Computed values

Crystal & Space group & Case & measured & Theory & Result \\
\hline
Ta$_2$Ni$_4$Zn$_3$ & P$\bar{3}$m1 & - & - & r2SCAN & distance to the convex hull 78 meV/atom; E$_{coh}$ per atom 4.51 eV/atom; density of states at the Fermi level 0.63 per eV per atom; γ$_{band}$ 13.41 mJ/(mol K²); theoretical density 11.3 g/cm3; formation energy with SOC -0.187 eV/atom \\
In$_2$GaBi & P2$_1$/m & - & - & r²SCAN+rVV10 & distance to the convex hull 78 meV/atom; E$_{coh}$ per atom 2.66 eV/atom; density of states at the Fermi level 0.46 per eV per atom; γ$_{band}$ 4.32 mJ/(mol K²); theoretical density 8.17 g/cm3; formation energy with SOC 0.054 eV/atom \\
Fe$_3$PdAs$_4$ & Pm & - & - & r2SCAN & distance to the convex hull 59 meV/atom; E$_{coh}$ per atom 3.82 eV/atom; density of states at the Fermi level 0.30 per eV per atom; γ$_{band}$ 5.76 mJ/(mol K²); theoretical density 7.94 g/cm3 \\
BaCo$_2$Sn$_8$ & Cccm & - & - & r2SCAN & distance to the convex hull 37 meV/atom; E$_{coh}$ per atom 3.57 eV/atom; density of states at the Fermi level 0.43 per eV per atom; γ$_{band}$ 11.2 mJ/(mol K²); theoretical density 7.35 g/cm3; formation energy with SOC -0.152 eV/atom \\
LaScNi$_2$Ga$_2$ & P$\bar{3}$m1 & - & - & r2SCAN & distance to the convex hull 32 meV/atom; E$_{coh}$ per atom 4.45 eV/atom; density of states at the Fermi level 0.83 per eV per atom; γ$_{band}$ 11.76 mJ/(mol K²); theoretical density 6.64 g/cm3 \\
FeCo & Cmmm & - & FeCo (wairauite, Pm-3m): density = 8.23 g/cm³ (calculated from X-ray cell) & r2SCAN & distance to the convex hull 68 meV/atom; E$_{coh}$ per atom 4.85 eV/atom; density of states at the Fermi level 0.48 per eV per atom; γ$_{band}$ 2.28 mJ/(mol K²); theoretical density 8.38 g/cm3 \\
YNbO$_4$ & P2/c & - & - & PBEsol & average electronic part of the relative permittivity 4.987; average linear CTE at 300 K 7.189 ppm/°C; Grüneisen parameter at 300 K 1.294; isobaric heat capacity at 300 K 114.78 J/(mol K); 298.15 K entropy 108.84 J/(mol K); long-wavelength index of refraction (isotropic average) 2.233 \\
Al$_2$CS & P$\bar{4}$m2 & - & - & PET-OMAD-S (machine-learned potential) & lowest optical-branch frequency at the BZ center (negative for an imaginary mode) 211.4 1/cm; average linear CTE at 300 K 5.400 ppm/°C; linear thermal expansion coefficient perpendicular to the c axis at 300 K -0.078 ppm/°C; linear expansion coefficient α$_{∥c}$ at 300 K 16.36 ppm/°C; Grüneisen parameter at 300 K 0.905; isobaric heat capacity at 300 K 74.44 J/(mol K) \\
Ge$_2$ON$_2$ & Cmc2$_1$ & - & - & r2SCAN & constant-volume heat capacity at 50 K 10.0 J/(mol K); constant-volume heat capacity at 100 K 32.5 J/(mol K); constant-volume heat capacity at 200 K 64.0 J/(mol K); constant-volume heat capacity at 298 K 83.0 J/(mol K); constant-volume heat capacity at 600 K 109.5 J/(mol K); constant-volume heat capacity at 1000 K 118.5 J/(mol K) \\
CrNp$_8$S$_{17}$ & C2/m & - & - & r2SCAN & distance to the convex hull 2 meV/atom; E$_{coh}$ per atom 5.24 eV/atom; density of states at the Fermi level 0.11 per eV per atom; γ$_{band}$ 6.8 mJ/(mol K²); theoretical density 7.20 g/cm3 \\
HfVW$_2$ & Cmmm & - & - & PBEsol+DMFT & linear specific heat coefficient γ 10.664 mJ/(mol K²) \\
Ta$_3$V$_3$C & Fd$\bar{3}$m & - & - & r²SCAN, quasi-harmonic to first order, at constant pressure, with the electrons' part, if any & C$_p$(300 K) from r2SCAN 156.1 J/(mol K) \\
LaAgO2 & P63/mmc & - & - & r2SCAN & constant-volume heat capacity at 50 K 28.4 J/(mol K); constant-volume heat capacity at 100 K 50.0 J/(mol K); constant-volume heat capacity at 200 K 74.8 J/(mol K); constant-volume heat capacity at 298 K 86.0 J/(mol K); constant-volume heat capacity at 600 K 96.0 J/(mol K); constant-volume heat capacity at 1000 K 98.4 J/(mol K) \\
Nb$_2$SnC MAX phase & - & - & Sommerfeld coefficient = 5.72 mJ/(mol K²) (MAX phase, low-temperature heat capacity) & Eliashberg theory (on r²SCAN's linear response, with PBEsol's spin-orbit correction) & r2SCAN electronic specific heat coefficient γ, including any spin-orbit correction 5.53 mJ/(mol K²); r2SCAN superconducting critical temperature from the anisotropic Eliashberg equations with any spin–orbit coupling (SOC) correction applied 1.3 K; λ$_{ep}$ 0.47; isotropic Eliashberg T$_c$ (r2SCAN, SOC-corrected where applicable) 1.1 K; r2SCAN London penetration depth λ$_L$ in the clean limit, including any SOC correction 44 nm; clean-limit coherence length (r2SCAN, with any SOC correction) 551 nm \\
MnPd$_3$Te$_8$ & C2/m & - & - & r²SCAN+rVV10 & distance to the convex hull 18 meV/atom; E$_{coh}$ per atom 3.42 eV/atom; density of states at the Fermi level 0.48 per eV per atom; γ$_{band}$ 13.6 mJ/(mol K²); theoretical density 7.74 g/cm3; formation energy with SOC -0.344 eV/atom \\
WO2 & P42/mnm & - & WO2 (P21/c): density = 11.05 g/cm³ & r²SCAN+U & density of states at the Fermi level 0.05 per eV per atom; γ$_{band}$ 0.36 mJ/(mol K²); theoretical density 10.23 g/cm3; DOS at the Fermi level (SOC included) 0.05 per eV per atom \\
Na$_3$GaB$_4$O$_9$ & P2$_1$/m & - & - & r2SCAN & constant-volume heat capacity at 50 K 34 J/(mol K); constant-volume heat capacity at 100 K 102 J/(mol K); constant-volume heat capacity at 200 K 194 J/(mol K); constant-volume heat capacity at 298 K 257 J/(mol K); constant-volume heat capacity at 600 K 355 J/(mol K); constant-volume heat capacity at 1000 K 394 J/(mol K) \\
Na$_2$ZnPt$_2$O$_6$ & C2/m & - & - & r2SCAN & lattice vibrational entropy at 50 K 14 J/(mol K); lattice vibrational entropy at 100 K 54 J/(mol K); lattice vibrational entropy at 200 K 141 J/(mol K); lattice vibrational entropy at 298 K 218 J/(mol K); lattice vibrational entropy at 600 K 384 J/(mol K); lattice vibrational entropy at 1000 K 518 J/(mol K) \\
La$_2$Mg$_2$Co$_{15}$ & R$\bar{3}$m & - & - & r2SCAN & distance to the convex hull 89 meV/atom; E$_{coh}$ per atom 4.27 eV/atom; density of states at the Fermi level 0.81 per eV per atom; γ$_{band}$ 36.1 mJ/(mol K²); theoretical density 7.70 g/cm3 \\
B19 TiAu & - & +0.5% isotropic strain within the (001) plane & - & PBEsol+DMFT & linear specific heat coefficient γ 15.826 mJ/(mol K²) \\
Ca$_5$Al$_2$P$_6$ & Pbam & - & - & r2SCAN & lattice vibrational entropy at 50 K 17 J/(mol K); lattice vibrational entropy at 100 K 84 J/(mol K); lattice vibrational entropy at 200 K 230 J/(mol K); lattice vibrational entropy at 298 K 341 J/(mol K); lattice vibrational entropy at 600 K 554 J/(mol K); lattice vibrational entropy at 1000 K 716 J/(mol K) \\
Mg$_3$IrZn$_8$ & R3m & - & - & r2SCAN & distance to the convex hull 58 meV/atom; E$_{coh}$ per atom 2.19 eV/atom; density of states at the Fermi level 0.22 per eV per atom; γ$_{band}$ 6.2 mJ/(mol K²); theoretical density 7.30 g/cm3; formation energy with SOC -0.181 eV/atom \\
La$_4$GaBiN & Cmcm & - & - & r²SCAN+rVV10 & distance to the convex hull 70 meV/atom; E$_{coh}$ per atom 4.91 eV/atom; density of states at the Fermi level 0.70 per eV per atom; γ$_{band}$ 11.55 mJ/(mol K²); theoretical density 6.85 g/cm3; formation energy with SOC -1.009 eV/atom \\
Hf$_6$PdTe$_2$ & P$\bar{6}$2m & - & - & r2SCAN & distance to the convex hull 60 meV/atom; E$_{coh}$ per atom 5.70 eV/atom; density of states at the Fermi level 0.47 per eV per atom; γ$_{band}$ 9.99 mJ/(mol K²); theoretical density 12.56 g/cm3; formation energy with SOC -0.496 eV/atom \\